Calculated properties

r2SCAN+rVV10 gives monoclinic AgTiF<sub>6</sub> in C2/m a V<sub>zz</sub> at the Ag nucleus of -22.0 ×10²¹ V/m², a η of the EFG at Ag of 0.07, a V<sub>zz</sub> at the Ti nucleus of -5.85 ×10²¹ V/m², a η of the EFG at Ti of 0.08, an absolute value of the nuclear quadrupole coupling constant of titanium of 34.9 MHz and a max. NQR freq. (Ti) of 7.48 MHz.
r2SCAN+rVV10 gives Li2YPuTe4 in P2/m a volume of 29.1 Å^3/atom.